Computed values

formula  symmetry  method  calculated smallest direct gap [eV]
nickel aluminate  Cm  HSE06  3.93